- tetragonal CsBF4 (cesium fluoborate) (I4/mcm): r2SCAN high-frequency dielectric constant ε∞ 1.87, wavenumber of the softest optical phonon 20 cm⁻¹, frequency of the highest optical mode at the Γ point (LO–TO splitting included) 1128 cm⁻¹, Reststrahlen band width (Re ε < 0) within 770–1250 cm⁻¹ 72 cm⁻¹
- rhombohedral CdGaSbS (R3m): r2SCAN high-frequency dielectric constant ε∞ 9.21
- defect stannite cadmium indium telluride: r2SCAN high-frequency dielectric constant ε∞ 8.59
- orthorhombic GeB2O5 (Pna21): r2SCAN high-frequency dielectric constant ε∞ 2.44, frequency of the lowest-lying optic mode at the zone centre 62 cm⁻¹, frequency of the highest optical mode at the Γ point (LO–TO splitting included) 1456 cm⁻¹
- Na2ZrO3 (C2/m): r2SCAN high-frequency dielectric constant ε∞ 3.38
- hexagonal LiSrP (P63/mmc): r2SCAN high-frequency dielectric constant ε∞ 6.97
- monoclinic Tl2Hg3S4 (C2/c): r2SCAN high-frequency dielectric constant ε∞ 8.35
- monoclinic Ag5(HF2)2F8 (C2/m): PBEsol high-frequency dielectric constant ε∞ 6.31, frequency of the lowest-lying optic mode at the zone centre 28 cm⁻¹, frequency of the highest optical mode at the Γ point (LO–TO splitting included) 2203 cm⁻¹
- hexagonal Rb2GeF6 (rubidium hexafluorogermanate) (P63mc): r2SCAN high-frequency dielectric constant ε∞ 2.02, frequency of the lowest-lying optic mode at the zone centre 46 cm⁻¹, frequency of the highest optical mode at the Γ point (LO–TO splitting included) 629 cm⁻¹, mean polar phonon frequency 101 cm⁻¹
- orthorhombic Na7(HPO4)2(PO4) (Pmn21): r2SCAN high-frequency dielectric constant ε∞ 2.13, frequency of the lowest-lying optic mode at the zone centre 27 cm⁻¹, frequency of the highest optical mode at the Γ point (LO–TO splitting included) 3283 cm⁻¹, mean polar phonon frequency 118 cm⁻¹
- KF5 (Imm2): r2SCAN high-frequency dielectric constant ε∞ 2.50
- orthorhombic RbAgHgS2 (Cmme): r2SCAN high-frequency dielectric constant ε∞ 5.29
- monoclinic KIn(OH)4 (C2): r2SCAN high-frequency dielectric constant ε∞ 2.76, frequency of the lowest-lying optic mode at the zone centre 59 cm⁻¹, frequency of the highest optical mode at the Γ point (LO–TO splitting included) 3718 cm⁻¹
- monoclinic PbIBr (lead bromoiodide) (P21/m): r2SCAN high-frequency dielectric constant ε∞ 5.09
- cubic TlInCl2 (Fm-3m): r2SCAN high-frequency dielectric constant ε∞ 5.82
- rhombohedral LaSb5O12 (R-3m): r2SCAN high-frequency dielectric constant ε∞ 4.09, frequency of the lowest-lying optic mode at the zone centre 95 cm⁻¹, frequency of the highest optical mode at the Γ point (LO–TO splitting included) 812 cm⁻¹
- half-Heusler yttrium platinum antimonide: r2SCAN high-frequency dielectric constant ε∞ 17.91, frequency of the lowest-lying optic mode at the zone centre 125 cm⁻¹, frequency of the highest optical mode at the Γ point (LO–TO splitting included) 187 cm⁻¹
- tetragonal PtSe (P42/mmc): r2SCAN high-frequency dielectric constant ε∞ 14.24, frequency of the lowest-lying optic mode at the zone centre 93 cm⁻¹, frequency of the highest optical mode at the Γ point (LO–TO splitting included) 286 cm⁻¹
- orthorhombic K2TeSe3 (Pnma): r2SCAN high-frequency dielectric constant ε∞ 5.01
- orthorhombic Ti(CN2)2 (Pbcn): r2SCAN high-frequency dielectric constant ε∞ 7.03
- rhombohedral LiScS2 (R-3m): r2SCAN high-frequency dielectric constant ε∞ 6.16, wavenumber of the softest optical phonon 180 cm⁻¹, frequency of the highest optical mode at the Γ point (LO–TO splitting included) 404 cm⁻¹, highest principal index of refraction 2.59, largest principal value of Z*(Sc) 4.31 e
- RbNaMg2F6 (R3): r2SCAN high-frequency dielectric constant ε∞ 2.01, wavenumber of the softest optical phonon 60 cm⁻¹, frequency of the highest optical mode at the Γ point (LO–TO splitting included) 556 cm⁻¹, vibrational frequency of sodium moving in phase with its own copies 122 cm⁻¹
- cubic NaLi2Sb (Fm-3m): HSE06 high-frequency dielectric constant ε∞ 7.99, frequency of the lowest-lying optic mode at the zone centre 140 cm⁻¹, frequency of the highest optical mode at the Γ point (LO–TO splitting included) 310 cm⁻¹
- triclinic KHCO3 (potassium acid carbonate) (P1): r2SCAN high-frequency dielectric constant ε∞ 2.14, frequency of the lowest-lying optic mode at the zone centre 81 cm⁻¹, frequency of the highest optical mode at the Γ point (LO–TO splitting included) 3379 cm⁻¹, mean polar phonon frequency 128 cm⁻¹